First-principles data

compound, symmetry, method, remark, result
GaRhMn2, P4/mmm, DFT-LDA, another spin order may be lower, magnetic moment 7.13 μB per formula unit
ZnCo2, Cmcm, r²SCAN, -, magnetic moment 0.00 μB per formula unit
PdPtFeTe6, P312, GGA-PBEsol, -, net magnetic moment 0.45 μB/formula unit
Al2CoCu2, I4/mmm, DFT-LDA, -, net magnetic moment 0.22 μB per formula unit
rock-salt manganese(II) sulfide, -, r²SCAN, -, net magnetic moment 0.00 μB/formula unit
PdBeCuS3, P4_2mc, r²SCAN, -, magnetic moment 0.00 μB/formula unit
copper germanide, I4/mmm, r²SCAN, -, net magnetic moment 0.00 μB per formula unit
SnCoNi4, C2/m, rVV10+SOC, another spin order may be lower, total magnetic moment 2.30 μB/formula unit
Pt3PdCo4, I4/mmm, PBEsol+SOC, another spin order may be lower, magnetic moment 8.84 μB per formula unit
V2TiAg2S6, C2/m, r²SCAN, -, magnetic moment per formula unit 0.00 μB
Na3Sc7S12, C2/m, r²SCAN, -, total magnetic moment 0.00 μB per formula unit
Li4Si3(BF4)4F12, R3, r²SCAN, -, magnetic moment 0.00 μB/formula unit
CdCu2SiTe2S2, C2, HSE, -, total spin moment 0.00 μB/formula unit
Yb2O3, P-3m1, r²SCAN, -, total spin moment per formula unit 0.00 μB
Sn3TiO5, I4/mmm, r²SCAN+rVV10, -, magnetic moment 0.00 μB/formula unit
PbIn2, P6/mmm, r²SCAN, -, magnetic moment 0.00 μB per formula unit
CeLi2S3, Cmmm, r²SCAN+rVV10, -, magnetic moment 0.00 μB per formula unit
Sn3FeMn2, Cmmm, r²SCAN+rVV10, -, total magnetic moment per formula unit 0.00 μB
Mg2MnI4Br2, C2/m, DFT-LDA, another spin order may be lower, total moment μ_tot 5.00 μB per formula unit
Ag2Br13, P-1, r²SCAN+rVV10, -, magnetic moment per formula unit 0.00 μB
Cs2CrBr2Cl4, Fmmm, r²SCAN+U+rVV10, -, total magnetic moment per formula unit 2.01 μB
W15Sc16AgN48, P1, r²SCAN, the magnetic order is undecided, total magnetic moment per formula unit 1.00 μB
BiAsO3, P2_12_12_1, r²SCAN, -, magnetic moment per formula unit 0.00 μB
SnZrNiO6, P2_12_12_1, r²SCAN+U+rVV10, -, magnetic moment 0.00 μB per formula unit